Computed values

r²SCAN gives Sr₅Ga₄ [C2/m, no. 12] a unscreened plasma energy of free electrons of 2.07 eV, a least unscreened plasma energy over polarisations of 1.60 eV, a lowest plasmon of 10.61 eV, a plasmonic quality −ε1/ε2 at 633 nm of 0.21, a sunlight absorbed by an opaque piece of 49 % and a daylight through a 10 nm film of 36 %.
r2SCAN+SOC predicts that C₂₆H₂₀N₂O₈ [P1̄, no. 2] has a valence spin splitting of 0.00 meV, a valence spin splitting coefficient α of 0.00 eV Å, a conduction spin splitting of 0.00 meV and a conduction spin splitting coefficient α of 0.00 eV Å.
r2SCAN+rVV10 predicts that tungsten ditelluride (WTe₂) [R3m, no. 160] (temperature: 300 K) has a median speed (heat carriers along the worst direction) of 0.95 km/s and a median lifetime (heat carriers along the worst direction) of 150 ps.
r²SCAN predicts that Sn₄GeTe₅ [R3̄m, no. 166] has a lowest optical phonon at the zone centre (negative if imaginary) of -67.61 cm⁻¹.
r²SCAN predicts that a (114)-oriented Au₇CdAl₂ surface [I4/mmm, no. 139] has a surface energy of 0.89 J/m2.
r²SCAN gives Sc₃Mg₂Zn₂ [C2/m, no. 12] a nearest neighbours (Zn–Zn) of 2.44 Å, a nearest neighbours (Sc–Zn) of 2.78 Å and a nearest neighbours (Mg–Zn) of 2.89 Å.
r²SCAN gives Hf₂TaIr [P4/mmm, no. 123] a lowest optical phonon at the zone centre (negative if imaginary) of 104.0 cm⁻¹.
r²SCAN gives RaY₂F₈ [C2/m, no. 12] a mean Bader charge (Ra) of 1.79 e, a mean Bader charge (Y) of 2.41 e and a mean Bader charge (F) of -0.83 e.